Calculated properties

According to DFT (r2SCAN), C$_{4}$Cr$_{4}$U (I4/m) has an occupied C 2p band center relative to the Fermi level of -4.20 eV.
At the DFT (r2SCAN) level, CoKS$_{3}$Ta (P2$_{1}$/m) shows an occupied S 3p band center relative to the Fermi level of -4.52 eV.
At the DFT (r2SCAN) level, Sr2Ni4InAs3 (P-4m2) shows an occupied As 4s band center relative to the Fermi level of -11.60 eV, an As 4p PDOS per atom integrated over occupied states of 4.1 and an occupied As 4p band center relative to the Fermi level of -3.82 eV.